Computed values

Calculations on iron(II) telluride (P63/mmc, #194) with DFT (PBEsol) yield a minimum optical phonon frequency ω_min at the Γ point (imaginary modes negative) of 140.5 cm^-1. With HISS, we obtain for La2Al3Si (Pmm2, #25) a minimum optical phonon frequency ω_min at the Γ point (imaginary modes negative) of 109.4 cm^-1.